DFT results

Formula & Symmetry & Case & Method & Remark & Result \\
\hline
MgAl10O16 & R3m & - & DFT-r2SCAN & - & S$_{vib}$(50 K) 3 J/(mol K); S$_{vib}$(100 K) 32 J/(mol K); S$_{vib}$(200 K) 154 J/(mol K); S$_{vib}$(298 K) 297 J/(mol K); S$_{vib}$(600 K) 664 J/(mol K); S$_{vib}$(1000 K) 980 J/(mol K) \\
VCrNiIr & Pmmm & - & DFT-r2SCAN & - & ΔE$_{hull}$ 57 meV atom⁻¹; cohesive energy 5.25 eV per atom; total DOS at the Fermi energy 0.79 per eV per atom; γ$_{bare}$ 7.40 mJ/(mol K²); crystallographic density D$_x$ 11.65 g/cc; SOC-corrected formation energy -0.264 eV per atom \\
titanium diselenide (TiSe$_2$) & Fd-3m & - & DFT-r2SCAN & - & lowest zone-center optical phonon frequency (negative if imaginary) 50.80 cm^-1; mean coefficient of linear thermal expansion at room temperature 15.97 ppm/°C; macroscopic Grüneisen parameter at room temperature 1.296; heat capacity at constant pressure (300 K) 72.03 J/(mol K); standard entropy at 298.15 K 102.93 J/(mol K) \\
amorphous Al$_{25.6}$Hf$_{12}$O$_{62.4}$ & - & - & r²SCAN+rVV10 & a learned potential made the glass & vibrational entropy (300 K) 1.88 k_B per atom; ZPE 82.8 meV atom⁻¹ \\
B27 titanium monosilicide (TiSi) & - & +1% biaxial strain in the (001) plane, other dimensions held & PBEsol+DMFT & - & γ$_{el}$ 1.312 mJ/(mol K²) \\
Ba4CoRe2O12 & R-3m & - & r²SCAN+U & - & constant-volume heat capacity (Cv, 50 K) 89 J/(mol K); constant-volume heat capacity (Cv, 100 K) 194 J/(mol K); constant-volume heat capacity (Cv, 200 K) 315 J/(mol K); constant-volume heat capacity (Cv, 298 K) 378 J/(mol K); constant-volume heat capacity (Cv, 600 K) 445 J/(mol K); constant-volume heat capacity (Cv, 1000 K) 462 J/(mol K) \\
intermetallic W$_2$IrPt & Cmmm & - & DFT-PBEsol & - & lowest zone-center optical phonon frequency (negative if imaginary) 82.74 cm^-1; mean coefficient of linear thermal expansion at room temperature 6.533 ppm/°C; macroscopic Grüneisen parameter at room temperature 2.511; heat capacity at constant pressure (300 K) 99.04 J/(mol K); standard entropy at 298.15 K 147.24 J/(mol K) \\
GeNb$_2$Se$_6$ & C2/m & - & r²SCAN+rVV10 & - & ΔE$_{hull}$ 122 meV atom⁻¹; cohesive energy 4.41 eV per atom; total DOS at the Fermi energy 0.37 per eV per atom; γ$_{bare}$ 7.83 mJ/(mol K²); crystallographic density D$_x$ 5.87 g/cc \\
intermetallic SrPd$_6$Sn$_4$ & P-6m2 & - & DFT-r2SCAN & - & ΔE$_{hull}$ 8 meV atom⁻¹; cohesive energy 4.20 eV per atom; total DOS at the Fermi energy 0.36 per eV per atom; γ$_{bare}$ 9.2 mJ/(mol K²); crystallographic density D$_x$ 9.23 g/cc; SOC-corrected formation energy -0.614 eV per atom \\
intermetallic HfCu$_6$Al & Pmm2 & - & DFT-r2SCAN & - & ΔE$_{hull}$ 84 meV atom⁻¹; cohesive energy 4.28 eV per atom; total DOS at the Fermi energy 0.37 per eV per atom; γ$_{bare}$ 7.04 mJ/(mol K²); crystallographic density D$_x$ 9.37 g/cc; SOC-corrected formation energy -0.120 eV per atom \\
AgIn(SO$_4$)$_2$ & C2/m & - & DFT-r2SCAN & - & S$_{vib}$(50 K) 36 J/(mol K); S$_{vib}$(100 K) 92 J/(mol K); S$_{vib}$(200 K) 184 J/(mol K); S$_{vib}$(298 K) 256 J/(mol K); S$_{vib}$(600 K) 418 J/(mol K); S$_{vib}$(1000 K) 556 J/(mol K) \\
SrMgRhZn2 & P4/mmm & - & DFT-r2SCAN & - & ΔE$_{hull}$ 87 meV atom⁻¹; cohesive energy 2.68 eV per atom; total DOS at the Fermi energy 0.40 per eV per atom; γ$_{bare}$ 4.70 mJ/(mol K²); crystallographic density D$_x$ 5.01 g/cc \\
CaPdAlSi$_2$ (calcium palladium aluminum silicide) & I-4m2 & - & first-order quasi-harmonic phonons in HSE06 (with r²SCAN's k-mesh correction) & - & mean linear thermal expansivity α$_V$/3 at room temperature from HSE06 14.2 ppm/°C; mean α$_L$ (HSE06, 300–1000 K) 15.2 ppm/°C; HSE06 Grüneisen parameter γ at room temperature 1.95; (∂P/∂T)_V at room temperature (HSE06) 4.10 MPa/K; HSE06 bulk modulus (Reuss average) at room temperature 92.9 GPa; HSE06 isobaric heat capacity at room temperature 115.0 J/(mol K) \\
SrCaMg2 & P4/mmm & - & DFT-r2SCAN & - & ΔE$_{hull}$ 38 meV atom⁻¹; cohesive energy 1.89 eV per atom; total DOS at the Fermi energy 0.86 per eV per atom; γ$_{bare}$ 8.08 mJ/(mol K²); crystallographic density D$_x$ 2.14 g/cc \\
intermetallic Ca$_2$Pd$_2$In & C2/c & - & DFT-r2SCAN & - & ΔE$_{hull}$ 0.0 meV atom⁻¹; cohesive energy 3.72 eV per atom; total DOS at the Fermi energy 0.28 per eV per atom; γ$_{bare}$ 3.35 mJ/(mol K²); crystallographic density D$_x$ 5.91 g/cc \\
intermetallic WRu$_4$ & I4/m & - & PBEsol+DMFT & - & γ$_{el}$ 14.545 mJ/(mol K²) \\
CoNiV2Sb4 & P-3m1 & +1.5% biaxial strain in the (0001) plane, other dimensions held & PBEsol+DMFT & - & γ$_{el}$ 27.072 mJ/(mol K²) \\
intermetallic Zr$_4$VMo$_5$Ir$_2$ & Amm2 & +2.4% shear strain between [100] and [001] & PBEsol+DMFT & - & γ$_{el}$ 26.46 mJ/(mol K²) \\
Fe3Ni12Zn & P4/mmm & - & DFT-r2SCAN & - & ΔE$_{hull}$ 0.0 meV atom⁻¹; cohesive energy 4.59 eV per atom; total DOS at the Fermi energy 0.48 per eV per atom; γ$_{bare}$ 18.1 mJ/(mol K²); crystallographic density D$_x$ 8.95 g/cc \\
intermetallic Y$_2$Zr$_5$Ir$_3$ & Cmc2$_1$ & - & DFT-r2SCAN & - & ΔE$_{hull}$ 38 meV atom⁻¹; cohesive energy 6.50 eV per atom; total DOS at the Fermi energy 0.96 per eV per atom; γ$_{bare}$ 22.6 mJ/(mol K²); crystallographic density D$_x$ 9.18 g/cc; SOC-corrected formation energy -0.692 eV per atom \\
BaZnGe (barium zinc germanide) & P6$_3$/mmc & - & DFT-r2SCAN & - & ΔE$_{hull}$ 0.0 meV atom⁻¹; cohesive energy 3.06 eV per atom; total DOS at the Fermi energy 0.17 per eV per atom; γ$_{bare}$ 1.20 mJ/(mol K²); crystallographic density D$_x$ 5.52 g/cc \\
amorphous La$_{22.2}$Pb$_{22.2}$O$_{55.6}$ & - & - & r²SCAN+rVV10 & a learned potential made the glass; the cells have voids & vibrational entropy (300 K) 3.75 k_B per atom; ZPE 42.8 meV atom⁻¹ \\
WTiO$_4$ (tungsten titanium oxide) & I4$_1$md & (1 1 0) facet, 4.7 Å film & PBEsol+DMFT & - & γ$_{el}$ 9.420 mJ/(mol K²) \\
TaV$_2$N$_3$ (tantalum vanadium nitride) & P31m & - & PBEsol+DMFT & - & γ$_{el}$ 7.596 mJ/(mol K²) \\
intermetallic Ti$_2$RuIr & Fm-3m & - & PBEsol+DMFT & - & γ$_{el}$ 12.468 mJ/(mol K²) \\
intermetallic TiGa$_2$(0 0 1) surface & I4$_1$/amd & 6.0 Å film & PBEsol+DMFT & - & γ$_{el}$ 3.654 mJ/(mol K²) \\
Ni5Sb & Cmmm & - & DFT-r2SCAN & - & ΔE$_{hull}$ 61 meV atom⁻¹; cohesive energy 4.33 eV per atom; total DOS at the Fermi energy 1.16 per eV per atom; γ$_{bare}$ 16.38 mJ/(mol K²); crystallographic density D$_x$ 9.67 g/cc; SOC-corrected formation energy -0.022 eV per atom \\
Zr$_6$CO & R32 & - & DFT-r2SCAN & - & ΔE$_{hull}$ 51 meV atom⁻¹; cohesive energy 6.56 eV per atom; total DOS at the Fermi energy 0.87 per eV per atom; γ$_{bare}$ 16.48 mJ/(mol K²); crystallographic density D$_x$ 6.42 g/cc \\
Hf2CuZn16 & R3m & - & DFT-r2SCAN & - & ΔE$_{hull}$ 23 meV atom⁻¹; cohesive energy 2.25 eV per atom; total DOS at the Fermi energy 0.20 per eV per atom; γ$_{bare}$ 9.1 mJ/(mol K²); crystallographic density D$_x$ 8.89 g/cc; SOC-corrected formation energy -0.131 eV per atom \\
BiCrSnO$_6$ (bismuth chromium tin oxide) & P4$_2$nm & - & r²SCAN+U & - & constant-volume heat capacity (Cv, 50 K) 20.7 J/(mol K); constant-volume heat capacity (Cv, 100 K) 63.9 J/(mol K); constant-volume heat capacity (Cv, 200 K) 130.5 J/(mol K); constant-volume heat capacity (Cv, 298 K) 168.3 J/(mol K); constant-volume heat capacity (Cv, 600 K) 207.0 J/(mol K); constant-volume heat capacity (Cv, 1000 K) 217.8 J/(mol K) \\
Y$_3$Mg$_2$AgAu$_2$In & Amm2 & - & DFT-r2SCAN & - & ΔE$_{hull}$ 0.0 meV atom⁻¹; cohesive energy 3.77 eV per atom; total DOS at the Fermi energy 0.63 per eV per atom; γ$_{bare}$ 13.41 mJ/(mol K²); crystallographic density D$_x$ 7.53 g/cc; SOC-corrected formation energy -0.689 eV per atom \\
MoNi6Zn & P4/mmm & - & DFT-r2SCAN & - & ΔE$_{hull}$ 0.0 meV atom⁻¹; cohesive energy 4.48 eV per atom; total DOS at the Fermi energy 0.25 per eV per atom; γ$_{bare}$ 4.72 mJ/(mol K²); crystallographic density D$_x$ 9.48 g/cc \\